Simulation summary

Within DFT (r2SCAN), Au3AgCu (C2/m) is found to have a DOS at EF of 0.29 per eV per atom.
Sn2PuInBr8 (P2/m) was studied in r²SCAN+rVV10, where its calculated direct band gap equals 0.83 eV and its calculated band gap in the presence of spin-orbit coupling equals 0.84 eV.
Within PBEsol+DMFT, Ni9ZnSi2 (P4/mmm) is found to have a maximum PM-phase persistent d-shell moment of 0.200 μB, a largest equal-time local magnetic moment of any d shell of 1.004 μB and a quasiparticle mass renormalisation of 1.611.
Within DFT (r2SCAN), ZnMg2As2 (Ibam) is found to have an electric field gradient Vzz at Mg of -0.56 ×10²¹ V/m², a (Vxx − Vyy)/Vzz at the Mg site of 0.35, an absolute value of the nuclear quadrupole coupling constant of magnesium of 2.68 MHz, a highest NQR transition frequency for Mg of 0.787 MHz, an electric field gradient Vzz at Zn of -1.34 ×10²¹ V/m² and a (Vxx − Vyy)/Vzz at the Zn site of 0.58.
Within DFT (LDA), AlNaAsH (P63mc) is found to have a V/N of 17.8 Å3/atom.
Within r²SCAN+U+rVV10, Tl2CoI4 (P21/m) is found to have an average Bader volume of Tl of 32.9 Å3, an average Bader volume of Co of 14.9 Å3 and an average Bader volume of I of 47.4 Å3.
SnNb4C2Te (P-6m2) was studied in DFT (r2SCAN), where its shortest Nb–C distance equals 2.22 Å, its shortest Nb–Te distance equals 2.92 Å and its shortest Nb–Sn distance equals 2.99 Å.
amorphous 57.5SiO2-32CaO-6.1P2O5-4.4B2O3 (mol%) was studied in r²SCAN+rVV10 (remark: a learned potential made the glass), where its volumetric mass density equals 2.569 g/cm^3, its elastic modulus equals 57.095 GPa, its mean cation coordination number equals 4.466, its bond length (mean) equals 1.887 Å and its ΔEf equals -3.002 eV atom⁻¹.
Within DFT (r2SCAN), Zn incorporated on Al or In sites at the In0.5Al0.5As/InP(001) heterojunction interface (sheet concentration of 1.43×10¹⁴ atoms/cm²) is found to have a relative energy (In site in bulk-like InP vs. main interface site) of 0.08 eV, an E(In site, 7th InP atomic layer) − E(main interface site) of 0.08 eV, a relative energy (substituting for In in atomic layer 3 of InP, vs. main interface site) of 0.03 eV, an energy change on moving the impurity from the main interface site to the In site in the first atomic layer of InP of 0.00 eV, a relative energy (Al site in the 2nd atomic layer of In0.5Al0.5As vs. main interface site) of 0.00 eV and a relative energy (In site in bulk-like In0.5Al0.5As vs. main interface site) of 0.06 eV.
UMn2CeO8 (I-4) was studied in r²SCAN+U, where its U 6d orbital occupancy per atom equals 1.6, its occupied U 6d band center relative to the valence band maximum equals -4.41 eV, its U 5f orbital occupancy per atom equals 2.3, its occupied U 5f band center relative to the valence band maximum equals -2.70 eV, its O 2p orbital occupancy per atom equals 4.7 and its occupied O 2p band center relative to the valence band maximum equals -3.01 eV.
Within DFT (r2SCAN), Co67B33 glass (remark: a learned potential made the glass) is found to have a volumetric mass density of 7.944 g/cm^3, a mean number of nearest neighbours of 11.78, a bond length (mean) of 2.325 Å and a ΔEf of -0.010 eV atom⁻¹.
Ni2Pt3 (C2/m) was studied in DFT-PBEsol, where its V/N equals 13.3 Å3/atom.
Within DFT (r2SCAN), Tb2MgPd2 (P4/mbm) is found to have a formation enthalpy of -0.80 eV atom⁻¹.
Within DFT (r2SCAN), Cs2LiVO4 (Cmc21) is found to have a mass-specific isochoric heat capacity at 298 K of 0.406 J/g·K.
BiSnSbTe (R3m) was studied in r²SCAN+rVV10, where its ρ_calc equals 7.35 g/cm^3, its formation energy with respect to competing phases equals -7 meV per atom and its cohesive energy Ec equals 2.98 eV atom⁻¹.
Within hybrid DFT (HSE06), MgSe2O5 (Pbcn) is found to have a calculated VBM–CBM gap of 4.38 eV.
Within DFT (r2SCAN), Pt3Pd2Ge2 (C2/m) is found to have a hyperbolic bandwidth of 0.00 eV and a mean interband ε″ (800–2500 nm) of 30.
Within DFT (r2SCAN), Ta3RhAl2C (Fd-3m) is found to have an ε1 at 633 nm of 1.4 and an imaginary permittivity ε″ at 633 nm of 23.
Cu2ScY (Fm-3m) was studied in vdW-DF3-opt2, where its lowest zone-center optical phonon frequency (negative if imaginary) equals 82.78 cm⁻¹.
RhSrBa3O6 (R-3c) was studied in hybrid DFT (HSE06), where its calculated direct band gap equals 1.43 eV.
Within DFT (r2SCAN), La2Cu2Ge3 (Cmcm) is found to have a CIELAB lightness L* of 77, an a* of 1, a b* coordinate in CIELAB colour space of 1 and a chroma C* of 2.
Within DFT (r2SCAN), IrAu2O3 (Pm) is found to have a ρ_calc of 12.18 g/cm^3, a formation energy with respect to competing phases of 49 meV per atom, a cohesive energy Ec of 4.21 eV atom⁻¹ and a DOS at the Fermi level of 0.30 per eV per atom.
MnSr2O3Cl (P4/nmm) was studied in r²SCAN+U, where its ε2 at 0.5 eV excluding the intraband (Drude) term equals 3.3, its ε2 at 0.75 eV excluding the intraband (Drude) term equals 2.0, its ε2 at 1 eV excluding the intraband (Drude) term equals 1.9, its ε2 at 1.25 eV excluding the intraband (Drude) term equals 2.2, its ε2 at 1.5 eV excluding the intraband (Drude) term equals 1.1 and its ε2 at 2 eV excluding the intraband (Drude) term equals 0.93.
Within strained cells' stresses (r²SCAN), MoIn6O12 (R-3) (temperature: 900, bands: hse06, carriers: electrons, doping: 19) is found to have a P-wave modulus (AMSET input) of 262 GPa.
InBa2SbO6 (Fm-3m) was studied in DFT (r2SCAN), where its ωLO,max equals 715 cm⁻¹.
Within r²SCAN with HSE06 band edges, antimony substituting for tin (Sb_Sn) in SnHf3O8 (P2) is found to have a zero-phonon line energy E_ZPL for capture of a hole by the defect with charge -1 of 3.53 eV, a Franck-Condon shift dFC for capture of a hole by a center of charge -1 of 1.07 eV, a mean energy of the phonons coupled to hole capture by a centre of charge -1 of 66 meV, a Huang–Rhys factor S (lower bound, hole capture, q = -1) of 16.3 and a luminescence peak if a centre of charge -1 captures a hole radiatively of 2.45 eV.
ordered MgTe0.5Se0.5 (I-42d) was studied in r²SCAN+rVV10, where its αV/3 at 1000 K equals 6.5 ppm/K and its αV/3 at 1300 K equals 6.5 ppm/K.
Within MACE-MPA-0 (machine-learned potential), SnTiTeSSe2 (P1) is found to have a V/N of 32.3 Å3/atom.
Within r²SCAN+U, Mn2Ba4O7 (Cmce) is found to have a Ba 5p orbital occupancy per atom of 5.8, an occupied Ba 5p band center relative to the valence band maximum of -11.20 eV, a Mn 3d orbital occupancy per atom of 5.0, an occupied Mn 3d band center relative to the valence band maximum of -3.31 eV, an O 2p orbital occupancy per atom of 5.3 and an occupied O 2p band center relative to the valence band maximum of -2.07 eV.
Within DFT (r2SCAN), Ti2Rh5As (Pbam) is found to have a solar absorptivity of the opaque material of 42 %, a daylight transmittance of a 10 nm film of 12 %, a hyperbolic bandwidth of 0.00 eV and a mean interband ε″ (800–2500 nm) of 39.
Within r²SCAN+rVV10 shifted to the HSE06 gap, C13H13NOS (Pc) is found to have a long-wavelength refractive index of 1.83, a high-frequency relative permittivity of 3.33, a refractive index at 589 nm of 1.88, a long-wavelength refractive-index anisotropy of 0.341, a birefringence at 589 nm of 0.392 and an Abbe no. of 21.
CuBaNaO2 (P2/c) was studied in DFT (r2SCAN), where its formation enthalpy equals -1.73 eV atom⁻¹.